First-principles data

Calculations on tetragonal NbMnCo2Sb2 in I-42d with the study of a magnetic slab (r2SCAN) yield a calculated gap in the insulating spin channel at the face of 0.52 eV.